DFT results

Task: estimate the r²SCAN result for Au3Cs4Tl (Pmm2).
Answer: bare plasma frequency ω_pl 1.95 eV, root-mean-square Fermi velocity 4.16 ×10⁵ m/s, product of electrical resistivity ρ and carrier mean free path λ 60.9 ×10⁻¹⁶ Ω m², lowest plasma frequency ω_p 0.48 eV, largest principal plasma frequency 2.65 eV and best-axis ρλ 35.2 ×10⁻¹⁶ Ω m²

Task: estimate the r²SCAN result for La2Ru2Ge2C (C2/m).
Answer: bare plasma frequency ω_pl 2.73 eV, root-mean-square Fermi velocity 3.27 ×10⁵ m/s, product of electrical resistivity ρ and carrier mean free path λ 23.6 ×10⁻¹⁶ Ω m², lowest plasma frequency ω_p 2.00 eV, largest principal plasma frequency 3.34 eV and best-axis ρλ 16.5 ×10⁻¹⁶ Ω m²